Calculated properties

| compound | symmetry | theory | result |
|---|---|---|---|
| Zn₃STeSe | #9 | PET-OMAD-S (machine-learned potential) | unit cell volume 550.4 Å³; number of formula units Z 4 |
| In$_{4}$Ga$_{2}$P$_{3}$Sb$_{3}$ | Pmm2 | r2SCAN | unit cell volume 337.8 Å³; number of atoms in the cell 12 |